Calculated properties

With rev-vdW-DF2, we obtain for GaAl3SeTe5 [Pm, no. 6] a conventional cell volume of 297.5 Å³ and a number of formula units Z of 1.

Calculations on YScCu2 [Amm2] with r²SCAN yield a volume of the unit cell (8 atoms) of 156.8 Å³.

With PET-OMAD-S (machine-learned potential), we obtain for Ga5AlN4P2 [R3, no. 146] a unit-cell volume (hexagonal axes) of 497.8 Å³ and a number of atoms in the cell of 36.

Calculations on NaCuCl2 [P3m1, no. 156] with PET-OMAD-S+D3(BJ) (machine-learned potential) yield a unit cell volume (Z = 1) of 87.13 Å³.

With GGA-PBE, we obtain for HfTiNb2N4 [Pmm2, no. 25] a volume of the unit cell of 85.44 Å³ and a number of atoms in the cell of 8.

Calculations on Ta2Al3Ti2 [R-3m, no. 166] with r2SCAN+SOC yield a unit cell volume (hexagonal axes) of 344.4 Å³ and a number of atoms in the cell of 21.

Calculations on MoSeTe [P63mc, no. 186] with CHGNet 0.3.0+D3(BJ) (machine-learned potential) yield a volume of the conventional unit cell of 130.8 Å³, a number of atoms in the cell of 6 and a volume per atom of 21.80 Å³.

With r²SCAN, we obtain for ZrGaGe [Cmcm] a unit cell volume (Z = 4) of 219.8 Å³ and a volume per atom of 18.32 Å³.